Computed values

crystal	space group	method	result	experimental value
AlCr<sub>2</sub>Se<sub>4</sub>	Fd-3m	r2SCAN meta-GGA	site moments (Al) 0.06 μB; site moments (Cr) 3.28 μB; site moments (Se) -0.08 μB	-
silver chromium diselenide (AgCrSe<sub>2</sub>)	P-3m1	r2SCAN meta-GGA	site moments (Cr) 2.99 μB; site moments (Se) -0.10 μB	AgCrSe2 (R3m): ordered moment 2.55 μB (for Cr, powder neutron diffraction)
Mg<sub>5</sub>NiPd<sub>4</sub>	P4/mmm	r2SCAN meta-GGA	site moments (Ni) 0.25 μB	-
Yb<sub>2</sub>RuOsO<sub>6</sub>	C2/m	r2SCAN meta-GGA	site moments (Yb) 0.54 μB; site moments (Ru) 0.52 μB; site moments (Os) 1.02 μB	-
FeCu<sub>3</sub>	P-6m2	r2SCAN meta-GGA	site moments (Fe) 2.92 μB	-
LaFe<sub>9</sub>Si<sub>4</sub>	I4/mcm	r2SCAN meta-GGA	site moments (La) -0.19 μB; site moments (Si) -0.10 μB	-
Eu<sub>3</sub>Os<sub>2</sub>O<sub>10</sub>	C2/m	r2SCAN meta-GGA	site moments (Os) 0.06 μB	-
Eu2AsBr	R-3m, No. 166	r2SCAN+rVV10	site moments (Eu) 6.82 μB; site moments (As) -0.11 μB	-
CoNiZnGe	F-43m	r2SCAN meta-GGA	site moments (Co) 1.24 μB; site moments (Ni) 0.31 μB	-
Ba<sub>5</sub>Ga<sub>2</sub>Ge	I4/mcm	r2SCAN meta-GGA	site moments (Ga) 0.04 μB	-
double perovskite Sr<sub>2</sub>MgReO<sub>6</sub>	-	r2SCAN meta-GGA	site moments (Re) 0.47 μB	-
RbCeCl<sub>4</sub>	Pnma	r2SCAN+U	site moments (Ce) 0.99 μB	-
Zr2CrZn16	R3m	r2SCAN meta-GGA	site moments (Cr) 3.57 μB	-
Pd2K3RbAs2	Pm, no. 6	r2SCAN+rVV10	site moments (Pd) 0.16 μB	-
Rb<sub>3</sub>Ce<sub>3</sub>CrSe<sub>8</sub>	R-3m	r2SCAN+rVV10	site moments (Ce) 0.74 μB; site moments (Cr) 3.03 μB	-
VF4	Pbam	r2SCAN+U+rVV10	site moments (V) 0.77 μB	-